compound & symmetry & system & method & result \\
\hline
tetragonal ScPt6Zn & P4/mmm, #123 & - & PBEsol & near-Fermi-level density of states (DOS, window half-width ≈ 0.2 eV) 0.729 states/eV per atom; Hill shear modulus 100.3 GPa; E_Hill 263.6 GPa; elastic constant C11 332.6 GPa; elastic constant C12 185.0 GPa; elastic constant C13 190.3 GPa \\
alpha-magnesium silver antimonide & - & Ag_i defect, at the allowed chemical potentials that minimize its formation energy & r²SCAN with HSE06 band edges & defect formation energy at mid-gap 0.73 eV \\